Simulation summary

## AgMo6Se8 [R-3]
r²SCAN results
interband ε2 (3 eV): 14
interband ε2 (5 eV): 13

## Ba4Ru3O10 [Cmce]
r²SCAN results
hole mass (along c): 2.4 m_e
hole mass (along a): 31 m_e

## triclinic C24H24Cl2CuN8O10 [P-1]
r2SCAN+rVV10 results
magnetisation: 0.017 T

## tetragonal BeZn3O4 [I-42m], at 5 GPa
PBEsol+D3(BJ) results
calculated smallest direct gap: 1.640 eV